First-principles data

Cu2BeSnSe4 (space group I-4), (110) surface, ending in half a plane of Se over Se and CuSn, from the bulk band edges by DFT (r2SCAN) => conduction band minimum below the vacuum level 4.7 eV
orthorhombic LaZrSbO6(110) surface (space group #33) by DFT (r2SCAN) => surface energy per unit area 1.3 J/m²
La6PtP2S3 (space group C2/m) by r2SCAN+rVV10 => occupied P 3p band center relative to the Fermi level -2.47 eV, 3p orbital population per S atom (occupied states) 4.5, occupied S 3p band center relative to the Fermi level -4.32 eV
Y3RhC4 (space group Immm) by DFT (r2SCAN) => Vzz(Rh) 2.29 ×10²¹ V/m², η of the EFG at Rh 0.04, Vzz(C) -1.81 ×10²¹ V/m², η of the EFG at C 0.96
rutile stannic oxide (space group #136), +3% equibiaxial strain in (100), other strain components zero by MACE-MPA-0 (machine-learned potential) => energy difference ΔE with respect to the unstrained lattice 27.37 meV atom⁻¹, half-trace of the in-plane stress tensor (compression negative) 10.93 GPa
cubic HfFe5 (space group #216) by DFT (r2SCAN) => incompressibility 166 GPa
monoclinic Ca2MgCl6 (space group #12) by r2SCAN+rVV10 => 3p orbital population per Cl atom (occupied states) 5.7, normalized first moment of the occupied Cl 3p projected density of states about the VBM -1.35 eV
Ag3AsS4 (space group Pmn21), Si on As's site by r2SCAN with HSE06 band edges => (0/-1) CTL above the VBM 0.12 eV, (0/-1) CTL below the CBM 1.44 eV
orthorhombic PdSeS (space group #19) by r2SCAN+rVV10 => ΔEf -0.3 eV per atom
tetragonal YNi2Zn4 (space group #136) by DFT (r2SCAN) => PDOS(EF) of yttrium 4d orbitals per eV per atom of Y 0.74, PDOS(EF) of nickel 3d orbitals per eV per atom of Ni 0.40, PDOS(EF) of zinc 3d orbitals per eV per atom of Zn 0.009
orthorhombic RbAu2PSe4(010) surface (space group #23), 12.0 Å thick by DFT (LDA) => surface ionisation energy 4.9 eV
wurtsalt ZnZrN2 (space group #156) by DFT (r2SCAN) => shear modulus μ 89 GPa, Young's modulus 231 GPa